According to r2SCAN+rVV10, C1 S3 Y8 in #166 has a conventional cell volume (hexagonal axes, Z = 3) of 907.6 Å³.
According to DFT-PBEsol, As2 Bi1 Sc3 in #164 has a conventional cell volume (Z = 1) of 130.5 Å³.